Simulation summary

Ag5BrCl5 in C2/m, #12 was studied in DFT-r2SCAN, where its interband ε2 (3 eV) equals 0.03 and its interband ε2 (5 eV) equals 3.0. Pd3MgCa3 in Cmcm, #63 was studied in DFT-r2SCAN, where its interband ε2 (3 eV) equals 6.2 and its interband ε2 (5 eV) equals 4.1. rock-salt CeAs was studied in r²SCAN+rVV10, where its interband ε2 (3 eV) equals 10 and its interband ε2 (5 eV) equals 8.4. Within DFT-r2SCAN, PdAu7 in Fm-3m is found to have an interband ε2 (3 eV) of 7.2 and an interband ε2 (5 eV) of 4.9. Within DFT-r2SCAN, Sn4Ga2In5 in C2/m, #12 is found to have an interband ε2 (0.5 eV) of 215, an interband ε2 (0.75 eV) of 123, an interband ε2 (1 eV) of 85, an interband ε2 (1.25 eV) of 57, an interband ε2 (1.5 eV) of 42 and an interband ε2 (2 eV) of 23. Within DFT-r2SCAN, AlCoFeSi in Pmmm, #47 is found to have an interband ε2 (0.5 eV) of 17, an interband ε2 (0.75 eV) of 17, an interband ε2 (1 eV) of 19, an interband ε2 (1.25 eV) of 20, an interband ε2 (1.5 eV) of 19 and an interband ε2 (2 eV) of 16. GaIr6Fe in P4/mmm, #123 was studied in DFT-r2SCAN, where its interband ε2 (0.5 eV) equals 144, its interband ε2 (0.75 eV) equals 68, its interband ε2 (1 eV) equals 53, its interband ε2 (1.25 eV) equals 56, its interband ε2 (1.5 eV) equals 49 and its interband ε2 (2 eV) equals 43. Al6NiLa2Si4 in R-3m, #166 was studied in DFT-r2SCAN, where its interband ε2 (0.5 eV) equals 20, its interband ε2 (0.75 eV) equals 25, its interband ε2 (1 eV) equals 19, its interband ε2 (1.25 eV) equals 16, its interband ε2 (1.5 eV) equals 18 and its interband ε2 (2 eV) equals 18. AuCoTe2 in R-3m, #166 was studied in DFT-r2SCAN, where its interband ε2 (3 eV) equals 11 and its interband ε2 (5 eV) equals 8.3. Fr2NaHgF6 in Fm-3m was studied in DFT-r2SCAN, where its interband ε2 (0.5 eV) equals 0.08, its interband ε2 (0.75 eV) equals 0.00, its interband ε2 (1 eV) equals 0.00, its interband ε2 (1.25 eV) equals 0.28, its interband ε2 (1.5 eV) equals 0.73 and its interband ε2 (2 eV) equals 0.70. BiZr2Sc2As in I4mm, #107 was studied in DFT-r2SCAN, where its interband ε2 (3 eV) equals 11 and its interband ε2 (5 eV) equals 11. Within DFT-r2SCAN, Au2PtY in I4/mmm, #139 is found to have an interband ε2 (0.5 eV) of 25, an interband ε2 (0.75 eV) of 19, an interband ε2 (1 eV) of 11, an interband ε2 (1.25 eV) of 12, an interband ε2 (1.5 eV) of 16 and an interband ε2 (2 eV) of 22. Within DFT-r2SCAN, BaGa4Al3 in P4/mmm is found to have an interband ε2 (0.5 eV) of 90, an interband ε2 (0.75 eV) of 57, an interband ε2 (1 eV) of 34, an interband ε2 (1.25 eV) of 28, an interband ε2 (1.5 eV) of 24 and an interband ε2 (2 eV) of 27. IrNi4W in F-43m, #216 was studied in DFT-r2SCAN, where its interband ε2 (0.5 eV) equals 106, its interband ε2 (0.75 eV) equals 81, its interband ε2 (1 eV) equals 57, its interband ε2 (1.25 eV) equals 54, its interband ε2 (1.5 eV) equals 58 and its interband ε2 (2 eV) equals 40. Within DFT-r2SCAN, Mo2CeSi2C in P4/mmm, #123 is found to have an interband ε2 (0.5 eV) of 68, an interband ε2 (0.75 eV) of 47, an interband ε2 (1 eV) of 36, an interband ε2 (1.25 eV) of 29, an interband ε2 (1.5 eV) of 24 and an interband ε2 (2 eV) of 21. Within DFT-r2SCAN, Zr6NbIn5 in Cmmm is found to have an interband ε2 (3 eV) of 16 and an interband ε2 (5 eV) of 10.